## C2H6KN4O4P (space group Fdd2)
r2SCAN with spin–orbit coupling results
valence spin splitting: 0.00 meV
conduction spin splitting: 0.00 meV

## Li2Tl2GeTe4 (space group Fmm2)
r2SCAN+rVV10 results
density: 6.39 g/cm³
energy above competing phases: 21 meV/atom
cohesive energy: 2.98 eV/atom

## CsTlTe2 (space group I4/mcm)
r2SCAN+rVV10 results
distance to the next valence band: 0.00 eV

## CrRh2 (space group Cmcm)
r²SCAN results
nearest neighbours (Rh–Rh): 2.63 Å
nearest neighbours (Cr–Rh): 2.65 Å

## Tm2Fe17C3 (space group R-3m)
r²SCAN results
formation energy: -0.1 eV/atom

## SmEr3S6 (space group P21/m)
r²SCAN results
formation energy: -2.4 eV/atom

## CaC2S2O6F6 (space group R-3)
r2SCAN+rVV10 results
energy above hull: 152 meV/atom
cohesive energy: 4.59 eV/atom
density: 2.28 g/cm³

## Na2CeO3 (sodium cerate) (space group C2/c)
r²SCAN results
bulk modulus: 69 GPa

## m-zirconia, Ca_{Zr}-Si_{Zr}
HSE results
remark: the host may rearrange around Ca_Zr–Si_Zr(0); the host may rearrange around Ca_Zr(0)
binding energy (positive if they attract) (Ca_Zr(0) + Si_Zr(0) → Ca_Zr–Si_Zr(0)): 1.19 eV

## pyrite-type ruthenium dioxide
GGA-PBE results
bulk modulus: 281 GPa
measured: bulk modulus 399 GPa (cubic Pa-3)

## Ag6Al5 (space group P1)
r²SCAN results
resistivity times mean free path along worst axis: 16.5 ×10⁻¹⁶ Ω m²

## Li2MnTiO4 (space group I-4m2)
HSE results
calculated least direct gap: 1.35 eV

## Ca3Ru4Ge4 (space group I-43m), neutral point defect V_{Ru}, 44-atom supercell, referenced to the pure elements
N12 results
remark: doubtful: it includes the strain energy of another functional's geometry
formation energy: 1.2 eV

## NaScPuBr6 (space group P-31c)
r2SCAN+rVV10 shifted to the HSE06 gap results
refractive index at long wavelengths: 2.45
electronic permittivity: 6.00
refractive index at 589 nm: 1.64
birefringence at long wavelengths: 1.056
birefringence at 589 nm: 1.088
onset of direct absorption at 1 per μm: 0.96 eV

## BaSn2P2 (space group P42mc)
r2SCAN+rVV10 results
band centre from the valence band top (filled shells, P 3p): -2.03 eV

## Na2ZnSnO4 (space group I-42m)
G0W0 from HSE06 results
least direct gap by G0W0 from HSE06: 4.59 eV
excess of the least direct gap over the band gap by G0W0 from HSE06: 0.02 eV

## La2ScPd9 (space group P4/mmm)
r²SCAN results
bulk modulus: 129 GPa

## La2Pt4AuGa3 (space group P-4m2)
r²SCAN results
wavelength (dip in reflectance): 430 nm
reflectance (dip in reflectance): 42 %

## Bi4O5F2 (space group P21)
r²SCAN results
electrons per atom (filled shells, F 2p): 5.7
band centre from the valence band top (filled shells, F 2p): -2.73 eV

## HgUI6 (space group P-1)
r2SCAN+rVV10 results
volume: 42 Å³/atom

## Pb3SeTe2 (space group Immm), +1% biaxial strain in the (001) plane
rVV10 results
calculated smallest direct gap: 0.492 eV

## CdZn2S3 (space group Cc), point defect V_{S}, Wyckoff position 4a (0.14, 0.26, 0.87)
r2SCAN with HSE06 band edges results
remark: further charges may be stable
zero phonon line (electron capture at charge +1): 1.58 eV
relaxation energy (electron capture at charge +1): 1.09 eV
mean phonon energy (electron capture at charge +1): 13 meV
lower bound on the Huang Rhys factor (electron capture at charge +1): 84.7
classical barrier to nonradiative capture (electron capture at charge +1): 0.06 eV

## YPd2Ga2 (space group I4/mmm)
r²SCAN results
resistivity times mean free path along worst axis: 20.1 ×10⁻¹⁶ Ω m²

## TiTe2 (0001) grown on Cu2O (111)
r2SCAN+rVV10 results
shortest distance across: 2.53 Å
interface dipole: 0.220 eV

## Li2SrSiTe4 (space group I-42m)
r²SCAN results
shear modulus: 15 GPa
Young's modulus: 38 GPa

## MnCo5Pt6 (space group P2/m)
r²SCAN results
nearest neighbours (Co–Pt): 2.63 Å
nearest neighbours (Co–Co): 2.64 Å
nearest neighbours (Mn–Pt): 2.68 Å

## V2RhPt (space group P4/mmm)
r2SCAN with spin–orbit coupling results
orbital moments (spins along c, V): -0.003 μB
orbital moments (spins along a, V): -0.001 μB

## Ca4BiSbO (space group I4mm)
r2SCAN+rVV10 results
energy above hull: 0.0 meV/atom
cohesive energy: 4.25 eV/atom
density: 4.68 g/cm³
formation energy with spin-orbit coupling: -1.808 eV/atom

## Ni6Ga8Si (space group R-3)
r²SCAN results
volume: 13 Å³/atom

## CaLa2VO6 (space group P21/c)
r2SCAN+U and HSE06 results
static dielectric constant: 28

## Cs4TeHI (space group I4mm)
GGA-PBEsol results
electron effective mass: 0.37 m_e

## I4/mmm XeF2(101) on P4mm BaTiO3(100)
r2SCAN+rVV10 with HSE06 band edges results
valence offset (film less substrate): -1.92 eV
conduction offset (film less substrate): -1.32 eV